First-principles data

ZB indium(III) phosphide, P_In-O_P pair | HSE (remark: shallow levels aren't counted) | maximum stable defect charge q 3 e | lowest stable net charge 1 e
zircon (ZrSiO4), N_O-Al_Si pair | HSE (remark: Al_Si–N_O(+6) has rearranged away from the named sites; Al_Si–N_O(+6) may not be converged; shallow levels aren't counted) | maximum stable defect charge q 6 e